First-principles data

ZnCdTe2 (space group R3m) by PET-MAD-S 1.6 (machine-learned potential) → volume of the unit cell (hexagonal axes, 12 atoms) 381.0 Å³
Li2SiTe3 (space group Imm2) by r2SCAN meta-GGA → volume of the unit cell 354.7 Å³, number of atoms in the cell 12, volume per atom 29.56 Å³
Al3Cu (space group R-3m) by GGA-PBE → volume of the unit cell (hexagonal axes) 182.4 Å³, number of formula units Z 3
InTi (space group P4/mmm) by r2SCAN meta-GGA → volume of the unit cell (Z = 1) 38.70 Å³